Computed values

crystal & space group & functional & r2SCAN+U top-to-bottom frequency ratio of the first phonon gap (1 if gapless) & E_ZPE (r²SCAN+U) [meV atom⁻¹] & lattice vibrational entropy at 298 K from r²SCAN+U harmonic phonons [J/(mol K)] & C_V at 298 K (harmonic, r²SCAN+U) [J/(mol K)] \\
\hline
LaCrF6 & R-3 & harmonic phonons (r2SCAN+U, with PBEsol+U's Born charges) & 1.08 & 54.3 & 184.8 & 165.6 \\